monoclinic zirconium tin oxide Zr2Sn3O10 (C2/m) was studied in r2SCAN, where its net magnetic moment equals 0.00 μB per formula unit.
Within r²SCAN+rVV10, monoclinic sodium cadmium sulfide Na2CdS2 (P21/c) is found to have a magnetic moment of 0.00 μB/formula unit.
Fe2PtPdSiGe (P4mm) was studied in SCAN+rVV10 (remark: another spin order may be lower), where its magnetic moment equals 4.27 μB/formula unit.
Within PBE, monoclinic Ni1 O8 P2 Sn1 (C2/m) (remark: another spin order may be lower) is found to have a magnetic moment of 2.00 μB per formula unit.
monoclinic tin selenide Sn5Se6 (C2/m) was studied in r²SCAN+rVV10, where its total magnetic moment equals 0.00 μB/formula unit.
Within PBE+U, tetragonal rubidium ruthenium fluoride Rb3RuF6 (I4/mmm) (remark: another spin order may be lower) is found to have a total magnetic moment per formula unit of 1.0 μB.
Within PBEsol, trigonal cesium hafnium titanium bromide Cs2HfTiBr6 (P-3m1) (remark: another spin order may be lower) is found to have a magnetic moment of 1.96 μB/formula unit.
PbBi2Te2Se2 (R-3m) was studied in optB86b-vdW, where its total spin moment equals 0.00 μB/formula unit.